Calculations on O vacancy in β-Mg2P2O7 (space group C2/m) (site 2c at 0 0 0.5, in the growth that favours it most) with r2SCAN with HSE06 band edges (remark: further charges may be stable) yield a formation energy with the Fermi level at midgap of 0.69 eV. With r2SCAN shifted to the HSE06 gap, we obtain for Cu2ZnO4 (space group Pbcm) an a-axis refractive index at 589 nm of 3.19, a refractive index along the b axis at 589 nm of 4.05 and a n (E ∥ c, λ = 589 nm) of 3.99. Calculations on stenonite (Sr2Al(CO3)F5) with DFT (r2SCAN) yield a heat of formation of -3.41 eV/atom. With DFT (r2SCAN), we obtain for interstitial He diffusion in wurtzite zinc oxide (space group P6_3mc) (neutral charge state) a migration barrier along [0 0 1] of 0.93 eV and an upper limit on E_mig for 3D diffusion of 1.27 eV.